Computed values

PBEsol predicts that Y₂Ni₂Si in #71 has a conventional cell volume of 173.2 Å³, a number of formula units Z of 2 and a volume per atom of 17.32 Å³.
MACE-MPA-0 (machine-learned potential) gives BaLaHf2O6 in P4/mmm a conventional cell volume of 144.6 Å³ and a number of atoms in the cell of 10.
HSE06 predicts that BaCu₂Sn in #166 has a conventional cell volume (hexagonal axes) of 304.0 Å³ and a number of atoms in the cell of 12.
PBE gives Ag₂InGaTe₄ in #82 a conventional cell volume of 542.7 Å³ and a number of formula units Z of 2.
PBEsol+SOC predicts that MgHfSe₃ in #148 has a conventional cell volume (hexagonal axes) of 701.8 Å³, a number of formula units Z of 6 and a volume per atom of 23.39 Å³.
r2SCAN+D3(BJ) predicts that Rb₃Au₃Sb₂ in #166 has a conventional cell volume (hexagonal axes, 24 atoms) of 778.8 Å³.
PBEsol predicts that RbLiZnSe2 in I-4m2 has a conventional cell volume of 236.5 Å³ and a number of atoms in the cell of 10.
WC predicts that MgCu₂O₄ in #88 has a conventional cell volume (28 atoms) of 270.6 Å³.
r2SCAN+rVV10 predicts that ZnTiSb₂O₆ in #1 has a conventional cell volume (10 atoms) of 134.7 Å³ and a volume per atom of 13.47 Å³.
r2SCAN+rVV10 predicts that Cs₂Cu₂TiSe₄ in #132 has a conventional cell volume of 483.3 Å³, a number of formula units Z of 2 and a volume per atom of 26.85 Å³.
PBEsol predicts that Mn₂CoGe in #123 has a conventional cell volume (Z = 1) of 46.24 Å³.
LDA gives TiCu₆Ni in #25 a conventional cell volume (Z = 1) of 91.78 Å³ and a volume per atom of 11.47 Å³.
r2SCAN+rVV10 predicts that stannite CuZn₂InSe₄ has a conventional cell volume (Z = 2) of 372.8 Å³ and a volume per atom of 23.30 Å³.
r2SCAN gives U₂NiC₂ in #139 a conventional cell volume of 145.8 Å³ and a number of atoms in the cell of 10.
PBEsol gives ZnPd(CN)₂ in #63 a conventional cell volume of 380.4 Å³ and a number of formula units Z of 4.
r2SCAN predicts that Cs₄Cu₄Se₅ in #12 has a conventional cell volume (Z = 2) of 788.1 Å³.